Simulation summary

Formula & Symmetry & Theory & Result \\
\hline
Zr$_{2}$Ta$_{3}$Si$_{4}$ & P2$_{1}$/c & HSE & cell volume (Z = 2) 295.4 Å³ \\
K3TaTe2Se2 & Fmm2 & r2SCAN+rVV10 & cell volume (Z = 4) 1124 Å³ \\
Fe$_{5}$F$_{12}$ & C2/m & GGA-PBE & cell volume (Z = 2) 457.3 Å³ \\
Sc$_{3}$Ag$_{2}$ & I4/mmm & r²SCAN & cell volume 209.6 Å³; number of formula units Z 2 \\
MnCoB$_{2}$ & Pmn2$_{1}$ & GGA-PBEsol & cell volume (Z = 2) 62.44 Å³ \\
Sr2SeH2 & P-3m1 & HSE & cell volume (5 atoms) 112.8 Å³ \\
SbGaO$_{3}$ & Pnma & r²SCAN & cell volume (Z = 4) 229.1 Å³ \\
HfCuNiAl & P6$_{3}$mc & r2SCAN+SOC & cell volume (Z = 2) 116.5 Å³ \\
Cu$_{7}$Ge & Fm-3m & AM05 & cell volume 374.0 Å³; number of atoms in the cell 32 \\
FePd$_{7}$ & Fm-3m & HSE & cell volume 471.2 Å³; number of atoms in the cell 32; volume per atom 14.72 Å³ \\
TiAs$_{2}$O$_{6}$F$_{2}$ & P-3 & rVV10 & cell volume (Z = 1) 157.2 Å³; volume per atom 14.29 Å³ \\
Ag$_{2}$GeTeSe$_{2}$ & Imm2 & r2SCAN+rVV10 & cell volume 325.6 Å³; number of formula units Z 2; volume per atom 27.13 Å³ \\
CaIr$_{3}$B$_{4}$ & P6$_{3}$/m & GGA-PBEsol & cell volume 174.4 Å³; number of formula units Z 2; volume per atom 10.90 Å³ \\
MnNb3Te6 & P6322 & r2SCAN+rVV10 & cell volume 506.8 Å³; number of atoms in the cell 20; volume per atom 25.34 Å³ \\
Ca$_{3}$Co$_{4}$Ge$_{4}$ & I-43m & r²SCAN & cell volume 384.8 Å³; number of formula units Z 2; volume per atom 17.49 Å³ \\
NaCuO & I4/mmm & r2SCAN+U & cell volume (Z = 8) 358.1 Å³ \\
CoIrNiSi$_{6}$ & P3m1 & OFR2 & cell volume 121.9 Å³; number of atoms in the cell 9 \\
YGeTaO$_{6}$ & P312 & SevenNet-l3i5 (machine-learned potential) & cell volume (Z = 1) 112.8 Å³; volume per atom 12.53 Å³ \\
TaNb4N5 & P-6m2 & r²SCAN & cell volume (10 atoms) 108.5 Å³ \\
silicon dicarbodiimide (Si(CN$_{2}$)$_{2}$) & Pn-3m & rev-vdW-DF2 & cell volume 297.6 Å³; number of atoms in the cell 14 \\
Ba2SrAs2O8 & R-3m & GGA-PBEsol & cell volume (hexagonal axes) 585.7 Å³; number of atoms in the cell 39; volume per atom 15.02 Å³ \\
B19 TiPt & Pmma & optB88-vdW & cell volume (4 atoms) 62.52 Å³ \\
HfWTe$_{8}$ & P422 & MACE-MPA-0 (machine-learned potential) & cell volume (10 atoms) 300.7 Å³ \\
Al$_{2}$PSb & Ima2 & GGA-PBE & cell volume 807.5 Å³; number of atoms in the cell 32 \\